With DFT-r2SCAN, we obtain for monoclinic CuCoF8 (C2/c) a cell volume of 470.4 Å³ and a number of atoms in the cell of 40.
Calculations on monoclinic KTiSnCl6 (C2/c) with r2SCAN+U+rVV10 yield a volume of the unit cell of 1047 Å³ and a number of formula units Z of 4.
With SevenNet-0 (machine-learned potential), we obtain for Ti2NbZn3 (P4/mmm) a conventional cell volume (6 atoms) of 93.34 Å³.
Calculations on BaGa2SiSe6 (P1) with DFT-r2SCAN yield a volume of the conventional unit cell (Z = 1) of 269.3 Å³.
Calculations on GdThTl (P63/mmc) with DFT-PBE yield a unit cell volume of 181.9 Å³ and a number of atoms in the cell of 6.
With revPBE, we obtain for trigonal Mg4GeSiO8 (P3m1) a cell volume V (14 atoms) of 161.6 Å³.
Calculations on orthorhombic lanthanum yttrium oxide (Pnma) with DFT-PBEsol yield a volume of the unit cell of 299.0 Å³, a number of atoms in the cell of 20 and a volume per atom of 14.95 Å³.
Calculations on Hf3TiTe8 (P2/m) with optB88-vdW yield a unit cell volume (12 atoms) of 358.3 Å³.
With r2SCAN+rVV10, we obtain for triclinic BiAl2SbP2TeS8 (P1) a conventional cell volume of 429.8 Å³ and a number of formula units Z of 1.
With DFT-r2SCAN, we obtain for tetragonal Cu2PdSn (P4/mmm) a conventional cell volume of 58.80 Å³ and a number of formula units Z of 1.
With DFT-PBEsol, we obtain for tetragonal Sr2LiPd4Sb3 (P-4m2) a volume of the unit cell of 218.2 Å³, a number of atoms in the cell of 10 and a volume per atom of 21.82 Å³.
Calculations on orthorhombic SrLaMnO4 (Cmmm) with r2SCAN+U+rVV10 yield a cell volume V of 376.9 Å³ and a number of formula units Z of 4.
With DFT-r2SCAN, we obtain for orthorhombic Lu3S4 (Cmmm) a unit cell volume of 309.3 Å³ and a number of formula units Z of 2.
With PET-OMat-S (machine-learned potential), we obtain for CaBi2 (Cmcm) a conventional cell volume of 379.7 Å³ and a number of formula units Z of 4.
With DFT-r2SCAN, we obtain for trigonal ZrAu3Zn2 (P-3m1) a conventional cell volume (Z = 2) of 206.0 Å³.
With r2SCAN+D3(BJ)-ATM, we obtain for Ga4N3As (P3m1) a cell volume (Z = 1) of 109.4 Å³ and a volume per atom of 13.67 Å³.
With DFT-r2SCAN, we obtain for monoclinic CdMgZn3STe4 (Cm) a conventional cell volume of 575.2 Å³ and a number of atoms in the cell of 20.
Calculations on hexagonal MgCoMn3O8 (P63mc) with BEEF-vdW (remark: not the ground state) yield a conventional cell volume (26 atoms) of 274.0 Å³.
Calculations on Ba5SrS5O (Cm) with DFT-PBEsol yield a cell volume of 698.9 Å³, a number of atoms in the cell of 24 and a volume per atom of 29.12 Å³.
With DFT-PBE, we obtain for monoclinic Mg4Bi2BrCl (P2/m) (remark: doubtful: the cells may differ in a second way, such as a distortion that only some of them made, so their differences needn't come from the stated change) a conventional cell volume of 271.6 Å³ and a number of atoms in the cell of 8.
Calculations on tetragonal Tl2CuCl2Br2 (I4/mmm) with PET-OMAD-S (machine-learned potential) yield a unit cell volume (Z = 2) of 363.2 Å³.
Calculations on monoclinic NbW2S4Te2 (Cm) with DFT (LDA) yield a conventional cell volume of 353.8 Å³ and a number of formula units Z of 2.
Calculations on monoclinic Fr2CsK3Br6 (C2/m) with PET-MAD-S 1.6 (machine-learned potential) yield a volume of the unit cell (24 atoms) of 1041 Å³.
Calculations on tetragonal Sc2Zr2FeRuCo2 (I4mm) with r2SCAN+rVV10 yield a cell volume V of 250.9 Å³, a number of formula units Z of 2 and a volume per atom of 15.68 Å³.
Calculations on tetragonal Na2BaSiO4 (I-42m) with DFT-PBEsol yield a volume of the unit cell (Z = 2) of 223.0 Å³ and a volume per atom of 13.94 Å³.
Calculations on orthorhombic La2NiPtSi4 (Amm2) with DFT-r2SCAN yield a unit cell volume (Z = 2) of 302.4 Å³.
Calculations on trigonal Ba3SrNb2O9 (P-3m1) with AM05 yield a unit cell volume of 238.4 Å³ and a number of atoms in the cell of 15.
Calculations on Sr2AuZn (Amm2) with DFT (LDA) yield a unit cell volume (Z = 2) of 218.0 Å³.
Calculations on orthorhombic HfSnS4 (Cmmm) with DFT-PBE yield a cell volume V of 280.6 Å³ and a number of atoms in the cell of 12.
With SevenNet-0+D3(BJ) (machine-learned potential), we obtain for orthorhombic HfZrSe4 (Pmmn) a volume of the conventional unit cell of 276.2 Å³ and a number of formula units Z of 2.
Calculations on cubic In3La (Pm-3m) with DFT-PBE yield a cell volume (4 atoms) of 110.3 Å³ and a volume per atom of 27.57 Å³.
With vdW-DF3-opt1, we obtain for tetragonal Sr4Bi2O (I4/mmm) a cell volume V of 428.2 Å³ and a number of atoms in the cell of 14.